DFT results

compound  symmetry  system  method  remark  result
Bi3TeS2  #164  -  r2SCAN+rVV10  -  Bi 6s projected DOS at the Fermi level (states/eV per Bi atom) 0.002; Bi 6p projected DOS at the Fermi level (states/eV per Bi atom) 0.062; Te 5s projected DOS at the Fermi level (states/eV per Te atom) 0.002; Te 5p projected DOS at the Fermi level (states/eV per Te atom) 0.024; S 3p projected DOS at the Fermi level (states/eV per S atom) 0.004
Ir4SiP  P4/mmm  -  r2SCAN  -  Tc (μ* = 0.10) 0.60 K; Tc (μ* = 0.16) 0.00 K
Mo2InBi3O12 (110)  #15  outermost layer O, subsurface O, Mo, a half layer of O, O, O, Bi and Bi, from the bulk band edges  r2SCAN  -  conduction band minimum below the vacuum level 5.16 eV
MgCaGe  #194  -  r2SCAN  -  C33 40.90 GPa; C44 44.19 GPa; orientationally averaged unscreened plasma frequency 1.935 eV; basal-plane Drude plasma energy ħω_p 1.809 eV; Drude ħω_p (c-axis component) 2.165 eV; product of resistivity and electron mean free path, averaged over directions 82.11 10⁻¹⁶ Ω m²
amorphous silicon aluminum titanium oxynitride (Si0.79Al0.12Ti0.09O1.031N0.606)  -  -  a learned potential  -  density (d) 2.701 g/cm3; number density 78.386 atoms/nm³; mean cation coordination number 4.076
YFeCo  P-6m2  -  r2SCAN  -  formation energy per atom 0.04 eV atom⁻¹
IrYCa  -  slab cut parallel to the (110) plane, ≈7 Å thick, Ca → Sr substitution at the outermost Ca sites  N12-SX  doubtful  work function Φ 2.41 eV
MgNi2Fe2Sn2Se7  Immm  -  r2SCAN+rVV10  -  maximum local magnetic moment 3.19 μB; μ0M 0.05 T; abs((N_↑ − N_↓)/(N_↑ + N_↓)) at EF 61 %; energy advantage of parallel spin alignment over the best alternative arrangement -220 meV per magnetic atom